| Crystal | Space group | Case | Functional | Remark | Result |
|---|---|---|---|---|---|
| In7AlP8 | F-43m | Al vacancy | r²SCAN+rVV10 with HSE06 band edges | further charges may be stable | emission FWHM at room temperature for electron capture in charge state -2 0.22 eV |
| NbPd4Au3 | I4/mmm, #139 | - | r²SCAN | - | compression modulus 176 GPa |
| γ-PdCl2 | - | hole transport | r²SCAN+SOC | The undoped crystal's own electrons and holes change the coefficient by 10 μV/K or more up to 10¹⁸ per cm³ at 600 K and up to 10¹⁹ at 900 K, and the second set's often at heavier doping and lower temperature too. Those values, of which some even have their sign reversed, hang on the gap, and on giving electrons and holes the same relaxation time. r2SCAN usually makes a gap too narrow. HSE06 gives these bands a gap of 2.08 eV | thermoelectric power (TEP) at room temperature with doping of 1e+18 per cubic centimetre 563 uV/K; thermoelectric power (TEP) at room temperature with doping of 1e+19 per cubic centimetre 366 uV/K; thermoelectric power (TEP) at room temperature with doping of 1e+20 per cubic centimetre 182 uV/K; thermoelectric power (TEP) at room temperature with doping of 1e+21 per cubic centimetre 86 uV/K |
| Sc4NiRh | C2/c, #15 | - | r²SCAN | - | λ_dip (reflectance) 510 nm; reflectance R(λ_dip) 44 % |